* Bi2Be2SiO7 (space group P-421m): r²SCAN+rVV10 conventional cell volume (Z = 2) 272.9 Å³, volume per atom 11.37 Å³
* orthorhombic Cu2GeSe4Sr (space group Ama2): r²SCAN+rVV10 conventional cell volume (32 atoms) 749.8 Å³